crystal & space group & case & theory & remark & result \\
\hline
ordered CaPd2Ga1.5Al0.5 & P-4m2, #115 & - & r2SCAN & - & electrons per atom (filled shells, Al 3p) 2.2; band centre from the Fermi level (filled shells, Al 3p) -3.26 eV \\
luzonite-type In0.75Ga0.25As & P-43m, #215 & - & r2SCAN+rVV10 & - & rms displacement along one axis at 0 K (In) 0.041 Å; rms displacement along one axis at 0 K (Ga) 0.045 Å; rms displacement along one axis at 0 K (As) 0.042 Å \\
TaMo4 & I4/mmm & - & r2SCAN & - & bulk modulus 261 GPa \\
SrIr6SiSb3 & P-6m2, #187 & - & r2SCAN & - & states at the Fermi level per eV per atom of its element (Sr 4d) 0.14; states at the Fermi level per eV per atom of its element (Ir 5d) 0.42; states at the Fermi level per eV per atom of its element (Si 3p) 0.15; states at the Fermi level per eV per atom of its element (Sb 5s) 0.027; states at the Fermi level per eV per atom of its element (Sb 5p) 0.18 \\
CuIrSiS4 & Imma, #74 & - & r2SCAN + SOC & The undoped crystal's own electrons and holes change the coefficient by 10 μV/K or more up to 10¹⁸ per cm³ at 900 K, and the second set's often at heavier doping and lower temperature too. Those values hang on the gap, and on giving electrons and holes the same relaxation time. r2SCAN usually makes a gap too narrow. HSE06 gives these bands a gap of 2.05 eV & undoped Seebeck coefficient (900 K) -468 μV/K \\
orthorhombic silver indium sulfide & - & Ag-site vacancy, defect formation energy minimized over growth conditions & r2SCAN with HSE06 band edges & - & formation energy with Fermi level in mid gap 0.62 eV \\
hafnium gold sulfide (HfAu3S4) & P-43m, #215 & - & HISS & - & density of states within about 0.2 eV of the Fermi level 0.695 states/eV per atom \\
arsenic triselenide (As2Se3) & P-1, #2 & - & HSE06 + SOC & - & undoped conductivity over relaxation time (best conducting, 900 K) 9.6e-05 ×10¹⁸ per Ω m s; undoped conductivity over relaxation time (second, 900 K) 5.3e-05 ×10¹⁸ per Ω m s; undoped conductivity over relaxation time (third, 900 K) 3.2e-05 ×10¹⁸ per Ω m s \\
copper arsenide (Cu6As) & R-3m, #166 & - & r2SCAN & - & states at the Fermi level 0.24 per eV per atom \\
silver aluminum telluride (AgAlTe2) & Pna2_1, #33 & - & MACE-MPA-0 (machine-learned potential) & without LO-TO splitting & highest zone-center phonon frequency 296 cm-1 \\
Ca2AuZn3 intermetallic & Cm, #8 & - & r2SCAN & - & volume 20.9 Å³/atom \\
gadolinium iron boride (GdFeB4) & Pbam, #55 & - & r2SCAN, harmonic & - & top of the phonon spectrum by r2SCAN 920 cm⁻¹; lowest phonon among the waves that double the cell (negative if imaginary) by r2SCAN 66 cm⁻¹; ratio of the lowest phonon gap's upper edge to its lower (1 if there is no gap) by r2SCAN 1.17; harmonic heat capacity per volume at 298 K by r2SCAN 2.792 MJ/(m³·K) \\
O3-NaVS2 & R-3m, #166 & - & r2SCAN & - & rms displacement along one axis at 298 K (Na) 0.119 Å; rms displacement along one axis at 298 K (V) 0.090 Å; rms displacement along one axis at 298 K (S) 0.087 Å \\
SrCaAg intermetallic & C2/m, #12 & - & r2SCAN & - & elastic constant (C46) -0.7 GPa \\
lithium nitride (LiN) & Pnma, #62 & - & r2SCAN & - & net magnetic moment 0.00 μB/atom \\
sodium silver gold chloride (Na3Ag2AuCl6) & C2/m, #12 & - & HSE06 & doubtful & hole mass (harmonic mean over directions) 2.307 m_e \\
ordered Mg0.5Zn0.5Se & Pmn2_1, #31 & mobile holes (h⁺) & HSE06 + SOC & - & highest power factor over relaxation time (300 K) 6.7 ×10¹⁰ W/(m K² s); highest power factor over relaxation time (600 K) 18 ×10¹⁰ W/(m K² s); highest power factor over relaxation time (900 K) 33 ×10¹⁰ W/(m K² s) \\
Sc6PTe3Se2 & C2/m, #12 & - & r2SCAN & - & permittivity at 633 nm (ε1) 1.1; permittivity at 633 nm (ε2) 7.0 \\
C6H4FNO & P21 & - & PBEsol+D3(BJ) & - & calculated band gap 0.41 eV \\
lanthanum cobalt carbide (La8Co2C) & C2/m, #12 & - & r2SCAN & - & elastic constant (C46) 1.8 GPa \\
Mg3Y6Cu2Ni intermetallic & Cmmm, #65 & -0.5% biaxial strain parallel to (010) & r2SCAN & - & density of states within about 0.4 eV of the Fermi level 0.704 states/eV per atom; energy relative to the unstrained cell 0.325 meV/atom; mean in-plane stress, positive in tension -0.389 GPa \\
SrGa3Al4 intermetallic & P4/mmm, #123 & - & r2SCAN+D4 & - & density of states within about 0.2 eV of the Fermi level 0.205 states/eV per atom \\
CsScMo2O8 & P-3m1 & F on O's site, site 2d at 1/3 2/3 0.06 & HSE06 & - & transition level above valence band (+1/0) 3.88 eV; transition level below conduction band (+1/0) 1.33 eV \\
Fe3Pd4 intermetallic & R3, #146 & - & EAM (force field) & - & elastic constant C44 43.54 GPa; Poisson's ratio (Hill average) 0.374; longitudinal speed of sound in a polycrystal 4.912 km/s; transverse speed of sound in a polycrystal 2.206 km/s; elastic Debye temperature 311.3 K \\